{"formula": "SrCu3Mn4O12", "sg": "No. 204", "xc": "r²SCAN+U", "magnetic moment on the copper atom [μB]": -0.64, "magnetic moment on the manganese atom [μB]": 2.62, "magnetic moment on the oxygen atom [μB]": -0.08}
{"formula": "Sc12Ni6Te", "sg": "No. 204", "xc": "r²SCAN+rVV10", "mean atomic volume [Å^3/atom]": 19}
{"formula": "CuMoTeO6", "sg": "No. 113", "xc": "r²SCAN + spin-orbit coupling", "spin-only saturation magnetization μ₀M_s [T]": 0.10}
{"formula": "Ti2CoPtSi2", "sg": "No. 160", "xc": "DFT-HSE06", "near-Fermi-level density of states (DOS, window half-width ≈ 0.2 eV) [states/eV per atom]": 0.445}
{"formula": "Ti2VAg", "sg": "P42/mmc", "xc": "HISS", "wavenumber of the lowest-lying optical phonon at the Brillouin zone centre (negative if imaginary) [cm⁻¹]": -197.7}
{"formula": "In3GaAlSb5", "sg": "No. 160", "xc": "DFT-r2SCAN", "wavenumber of the lowest-lying optical phonon at the Brillouin zone centre (negative if imaginary) [cm⁻¹]": 28.47}
{"formula": "Sr3O2(AsO4)", "sg": "No. 36", "xc": "DFT-HSE06", "highest O on-site moment magnitude within atom-centered spheres [μB]": 0.48}
{"formula": "TaNi15Si24", "sg": "No. 156", "xc": "DFT-r2SCAN", "ΔHf [eV/atom]": -0.3}
{"formula": "AlB2-type ScB2", "xc": "DFT-r2SCAN", "plasma energy ħω_p [eV]": 5.6, "rms Fermi velocity √⟨v_F²⟩ [×10⁶ m/s]": 0.65, "N(EF) for both spins [per eV per atom]": 0.28, "electron-phonon coupling parameter λep": 0.32, "λtr": 0.36, "phonon energy ħω where cumulative λtr(ω) reaches λtr/2 [meV]": 58}
{"formula": "GdSb2O4Cl", "sg": "No. 123", "xc": "DFT-r2SCAN", "E_hull [meV/atom]": 44, "atomization energy per atom [eV/atom]": 4.88, "density [g/cm³]": 6.52, "spin-orbit-corrected formation energy per atom [eV/atom]": -2.143}
{"formula": "ScLaSi2", "sg": "Amm2", "xc": "PET-OMat-S (machine-learned potential)", "wavenumber of the lowest-lying optical phonon at the Brillouin zone centre (negative if imaginary) [cm⁻¹]": 151.1}
{"formula": "Pb7Se3Te4", "sg": "No. 166", "case": "+1.6% [0001] uniaxial strain", "xc": "DFT-PBEsol", "conduction-band effective mass [m_e]": 0.12}
{"formula": "CaGaAsO", "sg": "No. 186", "xc": "SCAN+rVV10", "directionally averaged hole effective mass (harmonic mean) [m_e]": 0.215}
{"formula": "Na2HfTeO6", "sg": "No. 148", "xc": "DFT-r2SCAN", "effective mass of electrons in the (001) plane [m_e]": 0.54, "effective electron mass in the c direction [m_e]": 0.55}
{"formula": "baddeleyite-type TiO2", "sg": "No. 14", "case": "+3% (001) biaxial strain, out-of-plane dimension fixed", "xc": "DFT-r2SCAN", "wavenumber of the lowest-lying optical phonon at the Brillouin zone centre (negative if imaginary) [cm⁻¹]": 119.7}
{"formula": "Sr2ZnSn3", "sg": "No. 194", "xc": "DFT-r2SCAN", "modulus of rigidity (G) [GPa]": 28, "Young's modulus [GPa]": 68}